Calculated properties

K4SmRhZn2 (P4/nmm, #129) / the learned potential PET-OMat, at its own relaxed structure and not DFT's / equilibrium volume predicted by a machine-learned interatomic potential: 42.94 Å^3/atom / ML-potential energy of formation for structures optimised with the same potential: -0.167 eV/atom / ΔE_MLIP vs. competing phases (all phases MLIP-relaxed): 110 meV atom⁻¹
FeTi2VO7 (P-1, #2) / r2SCAN+U / site magnetic moment (max.): 3.80 μB / saturation magnetization: 0.30 T / energy advantage of parallel spin alignment over the best alternative arrangement: -95 meV per magnetic atom